Calculated properties

## MgHf$_{2}$Nb$_{3}$N$_{6}$ in C2/m, No. 12
DFT-r2SCAN results
E_above_hull: 93 meV/atom
E$_{coh}$: 6.67 eV atom⁻¹
N(E$_{F}$): 0.33 per eV per atom
unenhanced Sommerfeld coefficient γ: 9.2 mJ/(mol K²)
density ρ: 9.42 g/cm^3
energy of formation including the spin-orbit interaction: -1.467 eV atom⁻¹

## Fe3(O2)4(PO4)2 in C2/m
r2SCAN+U results
vibrational entropy at 50 K: 32 J/(mol K)
vibrational entropy at 100 K: 111 J/(mol K)
vibrational entropy at 200 K: 281 J/(mol K)
vibrational entropy at 298 K: 418 J/(mol K)
vibrational entropy at 600 K: 714 J/(mol K)
vibrational entropy at 1000 K: 960 J/(mol K)